Ba2P7Br (space group P21/m) / PBEsol, with HSE06's band energies / momentum relaxation time of holes 4 fs / hole mobility from full matrix elements, along the best axis 30 cm²/(V s) / size of the Seebeck coefficient with 10¹⁸ holes per cm³, by that model 530 μV/K / holes' density-of-states mass on HSE06's bands 1.71 mₑ / weighted electron mobility, the mobility times the density-of-states mass to the power 3/2 24 cm²/(V s) / weighted hole mobility, the mobility times the density-of-states mass to the power 3/2 26 cm²/(V s)